Calculated properties

GaSeCl (Pmn2_1, orthorhombic) by r2SCAN+rVV10 shifted to the HSE06 gap → photon energy at which the direct absorption coefficient reaches 1 μm⁻¹ 3.89 eV, calculated offset of the absorption onset above the band gap 0.05 eV, photon energy at which the direct absorption coefficient reaches 10 μm⁻¹ 4.23 eV, direct optical absorption coefficient α at λ = 589 nm 0.00 per μm, ideal PCE at 0.5 μm absorber thickness (direct transitions only) 0.1 %
NiYO2 (C2/m, monoclinic), double counting: following, bands: r2scan, kelvin: 600 by r2SCAN+DMFT at 600 K with no U on the anions, paramagnetic → paramagnetic DMFT band gap 1.6 eV, largest screened local moment along one axis from paramagnetic DMFT 1.03 μB, largest unscreened (instantaneous) local moment along one axis within DMFT 1.17 μB
PdBa4Si3 (Pmm2, orthorhombic) by r2SCAN → imaginary part of the interband dielectric function at 3 eV 12, imaginary part of the interband dielectric function at 5 eV 5.3
Rb2HAsO4·6H2O (Cc) by r2SCAN+SOC → valence-band spin splitting 0.00 meV, CB spin splitting 0.00 meV
MoBi6O12 (R-3, rhombohedral) by r2SCAN → electron Fröhlich coupling constant 2.28, stabilisation energy of the electron polaron 132 meV, conduction-band polaron mass 1.6 mₑ, hole polaron coupling constant (Froehlich alpha) 2.49, stabilisation energy of the hole polaron 147 meV, polaron mass for holes 2.1 mₑ
gamma-iron oxyhydroxide (Cmc2_1, orthorhombic) by r2SCAN+U+rVV10 and HSE06 → total (electronic + ionic) dielectric constant 13 [measured: FeO(OH) (goethite, Pnma): static permittivity = 11.7]
Nb5Te4 (I4/m, tetragonal), Ga incorporated on the Nb sublattice (12-fold site), substitution level 1/25 by PBEsol → average DOS within approximately ±0.4 eV of the Fermi level 0.643 states/eV per atom
Ba8As5I (I-4) by r2SCAN+rVV10 → electron effective mass in the ab plane 1.0 mₑ, electron effective mass along the c axis 0.35 mₑ